DFT results

compound	symmetry	theory	result
Tl2IrF6	#164	r2SCAN shifted to the HSE06 gap	computed optical absorption onset relative to E_g 0.09 eV; direct optical absorption onset E_onset at 10 μm⁻¹ 5.51 eV; coefficient of direct absorption for 589 nm light 4.7 per μm; photovoltaic efficiency limit of a 0.5 μm film from direct optical transitions 6.0 %
YRu2Sb2	#139	r2SCAN meta-GGA	yttrium 4d occupation number per atom 2.0; normalized first moment of the occupied Y 4d projected density of states about E_F -2.57 eV; ruthenium 4d occupation number per atom 7.7; normalized first moment of the occupied Ru 4d projected density of states about E_F -2.47 eV; antimony 5s occupation number per atom 1.4; normalized first moment of the occupied Sb 5s projected density of states about E_F -10.80 eV
CuZnSeS	#160	r2SCAN meta-GGA	magnitude of C_Q(S) 0.894 MHz; max. NQR freq. (S) 0.447 MHz
BaGaAlSe4	#125	HSE06 hybrid DFT	cell volume per atom 29.4 A^3/atom